Calculated properties

We ran optB86b-vdW on SnO [Pca21] and found that its volume of the conventional unit cell (8 atoms) is 153.8 Å³.
We ran r2SCAN+rVV10 on NaPaO3 [R-3] and found that its volume of the conventional unit cell (hexagonal axes) is 459.6 Å³ and its number of atoms in the cell is 30.